Simulation summary

Formula, Space group, Theory, Electronic dielectric permittivity εel (r2SCAN meta-GGA)
mullite-type Bi2Al4O9, -, r2SCAN meta-GGA, 3.95
SeO2, P42/mbc, r2SCAN meta-GGA, 3.75
CdAl2SiP4, "I-42m, No. 121", r2SCAN meta-GGA, 8.41
CaCd3O4, Cmmm, r2SCAN meta-GGA, 5.02
Nd2Be2SiO7, P-421m, r2SCAN meta-GGA, 3.49
Lu4Hf3O12, "P-1, No. 2", r2SCAN meta-GGA, 4.18
copper cadmium germanium sulfide (Cu2CdGeS4), "I-42m, No. 121", r2SCAN meta-GGA, 8.18
LaCuS2, P21/c, r2SCAN meta-GGA, 8.23
AlO(OH), Pmn21, r2SCAN meta-GGA, 3.01
La2H4Se, P-3m1, r2SCAN meta-GGA, 7.52
SbSiTe3, R-3, r2SCAN meta-GGA, 15.14
MnAlSi, "I4mm, No. 107", r2SCAN meta-GGA, 19.04
Ca2Si5N8, Cc, r2SCAN meta-GGA, 4.06
Y3ScO6, "Ia-3, No. 206", r2SCAN meta-GGA, 3.89
ordered Mg0.75Zn0.25O, "Pm-3m, No. 221", r2SCAN meta-GGA, 3.42